DFT results

Crystal  Space group  Functional  Drude plasma energy ħΩ_p [eV]  Root-mean-square Fermi velocity [×10⁵ m/s]  ρ·λ [×10⁻¹⁶ Ω m²]  Smallest principal plasma frequency [eV]  Largest intraband plasma frequency [eV]  Product of bulk resistivity and mean free path (ρ0λ) along the optimal axis [×10⁻¹⁶ Ω m²]
tetragonal Ti₂VPd₉  #123  r²SCAN  2.82  4.09  31.0  2.15  3.10  24.5